DFT results

Formula; Space group; System; Theory; Relaxation volume of one N interstitial [Å³]; net cell magnetic moment change ΔM for one added N atom [μ_B]
Ga2Mg6La; P4/mmm; N_i center; DFT (r2SCAN); -4.1; 0.00
Nb3B2; P4/mbm; N_i center; DFT-PBEsol; 7.8; 0.00